Computed values

r²SCAN+rVV10 run on thorite (thorium(IV) silicate) finished: unit cell volume = 321.4 Å³, number of atoms in the cell = 24
r²SCAN+rVV10 run on SrPtIn4 (space group No. 63) finished: unit cell volume = 580.1 Å³, number of atoms in the cell = 24